Simulation summary

compound; symmetry; case; measured; functional; remark; result
Au3AsTe4; I-42m; -; -; PET-OMat-S (machine-learned potential); -; formation energy 0.0 eV/atom
CePbLiBr6; P-31c, trigonal; -; -; r2SCAN+U; -; volume 33 Å³/atom
Pb6CdSnTe8; P2/m; -; -; HSEsol; -; calculated band gap 0.6 eV
La4Si2O7S3; I41/amd, tetragonal; lanthanum monovacancy, 16h site at (0, 0.01, 0.34); -; r2SCAN with HSE06 band edges; -; "unpaired electrons (charge +2) 1; unpaired electrons (charge +1) 0.00; unpaired electrons (charge -2) 1; unpaired electrons (charge -3) 0.00"
MgAgCl3; R-3; +4.5% biaxial strain in the (0001) plane; -; HSE06+BSE; -; "binding energy of the lowest direct exciton 0.650 eV; energy of the lowest bright exciton 4.016 eV; refractive index at 589 nm with excitons 1.955"
ZrAlNaO4; I-4, tetragonal; -; -; HSE06 hybrid DFT; -; "calculated smallest direct gap 5.856 eV; hole mass (harmonic mean over directions) 3.338 m_e"
half-Heusler CoTiSb; -; -; -; r2SCAN + spin-orbit coupling; The undoped crystal's own electrons and holes change the coefficient by 10 μV/K or more up to 10¹⁸ per cm³ at 900 K, and the second set's often at heavier doping and lower temperature too. Those values hang on the gap, and on giving electrons and holes the same relaxation time. HSE06 gives these bands a gap of 1.40 eV; "undoped Seebeck coefficient with scattering by density of states (600 K) -60 μV/K; undoped Seebeck coefficient with scattering by density of states (900 K) -177 μV/K"
Bi0.5Sb1.5S3; Pnma; random alloy; -; r2SCAN+rVV10; -; "mean nearest neighbour distances (Bi–S) 2.75 Å; mean nearest neighbour distances (Sb–S) 2.65 Å"
Na3PuO4(OH)2; Fdd2; -; -; r2SCAN+U; -; magnetisation 0.078 T
BAl2P2As; P3m1, trigonal; -; -; r2SCAN meta-GGA; -; electron effective mass 0.18 m_e
Ir5Co4; Immm, orthorhombic; (001)-oriented surface, terminated by half a plane of Ir over Co2Ir; -; r2SCAN meta-GGA; -; work function 5.1 eV
Ag3AsO4; P-43n, cubic; conduction electrons; -; r2SCAN + spin-orbit coupling; The undoped crystal's own electrons and holes change the coefficient by 10 μV/K or more up to 10¹⁹ per cm³ at 300 K, up to 10¹⁹ at 600 K and up to 10²⁰ at 900 K, and the second set's often at heavier doping and lower temperature too. Those values hang on the gap, and on giving electrons and holes the same relaxation time. r2SCAN usually makes a gap too narrow. HSE06 gives these bands a gap of 1.23 eV; "highest power factor over relaxation time (with a coefficient of at least 100 microvolt per K, 300 K) 1.9 ×10¹⁰ W/(m K² s); highest power factor over relaxation time (with a coefficient of at least 100 microvolt per K, 600 K) 4.7 ×10¹⁰ W/(m K² s)"
AlAs; -; -; band gap = 2.15 eV (300 K); HSE06 hybrid DFT; -; calculated band gap 2.1 eV
AgBaP3O9; P212121, orthorhombic; barium self-interstitial; -; r2SCAN with HSE06 band edges; further charges may be stable; "unpaired electrons (charge +2) 0.00; unpaired electrons (charge +1) 1; unpaired electrons (charge 0) 0.00"
InCu3La2; Fmmm, orthorhombic; -; -; r2SCAN meta-GGA; -; "absorption of a small sphere in water (400 to 700 nm) 28 μm²/μm³; absorption of a small sphere in water (700 to 1350 nm) 4.7 μm²/μm³"
Y6TeO12; R-3, rhombohedral; yttrium monovacancy; -; r2SCAN with HSE06 band edges; further charges may be stable; "unpaired electrons (charge +1) 0.00; unpaired electrons (charge 0) 1; unpaired electrons (charge -2) 1; unpaired electrons (charge -3) 0.00"
NpBrCl4; P-1; -; -; r2SCAN+rVV10; -; electron effective mass 12.00 m_e
CrMnY2O6; P21/c, monoclinic; for T = 600 K; -; r2SCAN+U; -; "frequency below which heat is carried (50%) 80 cm-1; frequency below which heat is carried (90%) 287 cm-1"
tetragonal TiAl3(112) on top of rhombohedral RhF3(01-12); -; -; -; r2SCAN+rVV10; -; "shortest distance across 1.84 Å; interface dipole -3.29 eV"
In3BiTe6; P21/m, monoclinic; -; -; r2SCAN+rVV10; -; calculated band gap 0.8 eV
Ga2Ca3P4; C2/c, monoclinic; -; -; DD-RSH-CAM with spin-orbit coupling; -; calculated band gap 1.8 eV
Ta3SBr7; Cm, monoclinic; -; -; r2SCAN and r2SCAN+rVV10; signs depend on the cell's orientation; "Pockels coefficient (r23) 0.87 pm/V; Pockels coefficient (r53) 0.76 pm/V; Pockels coefficient (r62) -0.12 pm/V; Pockels coefficient (r21) -0.05 pm/V"
Y2CoTi2N5; C2/c; -; -; r2SCAN meta-GGA; -; "density 5.90 g/cm³; energy above competing phases 40 meV/atom; cohesive energy 6.18 eV/atom; states at Fermi level 0.06 per eV per atom"
Cs2O2Br; C2/m, monoclinic; -; -; r2SCAN+rVV10; -; "hole mass (along b) 5.5 m_e; hole mass (at 2° from a) 19 m_e"
IrRhFe6; P4/mmm, tetragonal; -; -; r2SCAN + spin-orbit coupling; -; "magnetic anisotropy constant -2.28 MJ/m³; magnetic anisotropy energy -0.24 meV per magnetic atom; spin magnetisation 2.20 T"
MgCu2SiSeS3; Cm, monoclinic; substitutional phosphorus impurity at the silicon site; -; r2SCAN with HSE06 band edges; -; emission width at 300 K (hole capture at charge 0) 0.35 eV
Bi3SbTe6; R-3m, rhombohedral; -; -; HSE06 + spin-orbit coupling; -; "undoped Seebeck coefficient (a, 300 K) 35 μV/K; undoped Seebeck coefficient (a, 600 K) 0 μV/K; undoped Seebeck coefficient (a, 900 K) -14 μV/K; undoped Seebeck coefficient (c, 300 K) 296 μV/K; undoped Seebeck coefficient (c, 600 K) 243 μV/K; undoped Seebeck coefficient (c, 900 K) 194 μV/K"
AlFeTi; P-3m1, trigonal; -; -; r2SCAN+DMFT at 600 K with a fixed double counting; -; magnetic ions' share of the states at the poorer edge of the gap by DMFT, taken as 0 if there is no gap or a wide band sets it 0.00 %
(Ta2O5)0.264(Nb2O5)0.24(TiO2)0.4(Ga2O3)0.096 glass; -; -; -; r2SCAN+rVV10; a learned potential made the glass; "harmonic heat capacity (500 K) 0.494 J/(g K); harmonic heat capacity (600 K) 0.513 J/(g K)"
Ba2PO3N; Pnma; -; -; r2SCAN meta-GGA; -; "mean on site force constant (Ba) 98 N/m; mean on site force constant (P) 866 N/m; mean on site force constant (O) 259 N/m; mean on site force constant (N) 309 N/m"
Sr5Cd; P4/mmm; -; -; DFT (PBEsol); -; "density of states within about 0.2 eV of the Fermi level 1.186 states/eV per atom; shear modulus (Hill average) 8.12 GPa; Young's modulus (Hill average) 20.71 GPa; elastic constant C11 29.26 GPa; elastic constant C12 6.19 GPa; elastic constant C13 12.87 GPa"
C8H7NO4; P21/c, monoclinic; -; -; r2SCAN+rVV10; -; calculated band gap 3.1 eV